DFT results

[HSEsol] tetragonal V5RuSi2 [P-4m2], lattice parameters set to V5RuGe2 values: density of electronic states g(E) within roughly 0.2 eV on either side of the Fermi level = 0.362 states/eV per atom
[GGA-PBEsol] TiCoNiZn [F-43m], (110) surface, 6.1 Å film: density of electronic states g(E) within roughly 0.2 eV on either side of the Fermi level = 0.842 states/eV per atom